Computed values

[r2SCAN] EuSnTeO6 [P312, trigonal]: mean phonon frequency = 340 cm-1, Debye temperature of the mean phonon frequency = 653 K, zero point energy = 63.3 meV/atom, isochoric specific heat at 298 K = 0.353 J/(g K)